Simulation summary

HSE06 gives Bi on the Ba site in Ba3Bi2(PO4)4 (No. 15) (4e Wyckoff site, (x, y, z) = (0, 0.05, 0.25)) a (1+/1-) transition level above the valence band of 4.08 eV and a (1+/1-) transition level below the conduction band of 1.45 eV. LDA gives CaYSe2 (No. 123) (remark: without LO-TO splitting) a top zone-centre optical mode of 246 1/cm.